First-principles data

Q: What does r2SCAN, harmonic give for cubic GaCd₂Pd (F4̄3m)?
A: The softest optical mode frequency at the Γ point (r2SCAN, negative for an unstable mode) is 68 cm⁻¹, the largest vibrational wavenumber at the Brillouin-zone centre (r2SCAN, LO shift omitted) is 139 cm⁻¹, the lowest cell-doubling phonon frequency (r2SCAN, negative if imaginary) is -49 cm⁻¹, the r2SCAN most negative phonon frequency (0 if no imaginary modes) is -49 cm⁻¹ and the r²SCAN maximum phonon frequency ω_max is 167 cm⁻¹.

Q: What does r2SCAN, harmonic give for Sc2Fe3Co (R-3m)?
A: The softest optical mode frequency at the Γ point (r2SCAN, negative for an unstable mode) is 179 cm⁻¹, the largest vibrational wavenumber at the Brillouin-zone centre (r2SCAN, LO shift omitted) is 324 cm⁻¹, the lowest cell-doubling phonon frequency (r2SCAN, negative if imaginary) is 125 cm⁻¹, the r2SCAN most negative phonon frequency (0 if no imaginary modes) is 0 cm⁻¹, the r²SCAN maximum phonon frequency ω_max is 324 cm⁻¹ and the mean vibrational frequency from the r²SCAN functional is 210 cm⁻¹.

Q: What does r2SCAN, harmonic give for V6CoNi (Pm-3)?
A: The softest optical mode frequency at the Γ point (r2SCAN, negative for an unstable mode) is 167 cm⁻¹, the largest vibrational wavenumber at the Brillouin-zone centre (r2SCAN, LO shift omitted) is 361 cm⁻¹, the lowest cell-doubling phonon frequency (r2SCAN, negative if imaginary) is 112 cm⁻¹, the r2SCAN most negative phonon frequency (0 if no imaginary modes) is 0 cm⁻¹, the r²SCAN maximum phonon frequency ω_max is 361 cm⁻¹ and the mean vibrational frequency from the r²SCAN functional is 224 cm⁻¹.

Q: What does r2SCAN, harmonic give for aluminate sodalite Al₆Ca₄O₁₂Te?
A: The softest optical mode frequency at the Γ point (r2SCAN, negative for an unstable mode) is 48 cm⁻¹, the largest vibrational wavenumber at the Brillouin-zone centre (r2SCAN, LO shift omitted) is 914 cm⁻¹, the lowest cell-doubling phonon frequency (r2SCAN, negative if imaginary) is 23 cm⁻¹, the r2SCAN most negative phonon frequency (0 if no imaginary modes) is 0 cm⁻¹, the r²SCAN maximum phonon frequency ω_max is 929 cm⁻¹ and the mean vibrational frequency from the r²SCAN functional is 414 cm⁻¹.